DFT (LDA) run on trigonal ordered LiBa0.5Ca0.5Sb (space group P-3m1) finished: elastic constant C33 = 68.24 GPa, elastic constant C44 = 33.32 GPa, Poisson's ratio (Hill average) = 0.187, longitudinal speed of sound in a polycrystal = 4.215 km/s, transverse speed of sound in a polycrystal = 2.617 km/s, elastic Debye temperature = 290.4 K